- TaMg2N3 (#12): r²SCAN ν of the strongest IR band 283 cm^-1, I_IR of the strongest band 1964 km/mol, combined IR intensity of all vibrational modes 10878 km/mol, highest LO frequency of the IR-active modes 734 cm^-1